{"formula": "FeCo2Pd", "sg": "P4mm", "xc": "DFT-PBE", "unit cell volume [Å³]": 49.57, "number of formula units Z": 1}
{"formula": "Mg2Cu3As", "sg": "R-3m", "xc": "vdW-DF-cx", "unit cell volume (hexagonal axes, 18 atoms) [Å³]": 268.2, "volume per atom [Å³]": 14.90}
{"formula": "hexagonal WO3", "sg": "P6/mmm", "xc": "PET-OMAD-S (machine-learned potential)", "unit cell volume [Å³]": 180.6, "number of atoms in the cell": 12}
{"formula": "PdAu", "sg": "Fd-3m", "xc": "DFT-PBEsol", "unit cell volume [Å³]": 509.4, "number of formula units Z": 16, "volume per atom [Å³]": 15.92}
{"formula": "SrZn3O4", "sg": "P2/c", "xc": "r2SCAN+rVV10", "unit cell volume (Z = 2) [Å³]": 215.4}
{"formula": "Cs3YF6", "sg": "Fm-3m", "xc": "DFT-r2SCAN", "unit cell volume [Å³]": 978.4, "number of formula units Z": 4}
{"formula": "CuBiCl4", "sg": "R-3m", "xc": "DFT-PBE", "unit cell volume (hexagonal axes) [Å³]": 451.2, "number of atoms in the cell": 18}
{"formula": "NaTi2Ta4Bi2", "sg": "I4/mmm", "xc": "DFT-r2SCAN", "unit cell volume (Z = 2) [Å³]": 373.3, "volume per atom [Å³]": 20.74}
{"formula": "Y3Ru", "sg": "Pnma", "xc": "DFT-PBEsol", "unit cell volume (Z = 4) [Å³]": 410.0}
{"formula": "InGaAlSb3", "sg": "Cm", "xc": "DFT (LDA)", "unit cell volume (12 atoms) [Å³]": 357.9}
{"formula": "NaNbN2", "sg": "R-3m", "xc": "MACE-MPA-0 (machine-learned potential)", "unit cell volume (hexagonal axes, Z = 3) [Å³]": 148.4, "volume per atom [Å³]": 12.36}
{"formula": "La2Pt2Hg", "sg": "Immm", "xc": "DFT-HSE06", "unit cell volume [Å³]": 240.5, "number of formula units Z": 2, "volume per atom [Å³]": 24.05}
{"formula": "Th3ReC4", "sg": "Pmmm", "xc": "r2SCAN+rVV10", "unit cell volume (Z = 1) [Å³]": 134.9}
{"formula": "TiGe", "sg": "Pnma", "xc": "DFT-PBEsol", "unit cell volume (8 atoms) [Å³]": 124.9}
{"formula": "AuGe4", "sg": "Ccce", "xc": "rSCAN", "unit cell volume (Z = 4) [Å³]": 381.8, "volume per atom [Å³]": 19.09}
{"formula": "Cu", "sg": "Fm-3m", "xc": "DFT-PBE", "unit cell volume (4 atoms) [Å³]": 47.91}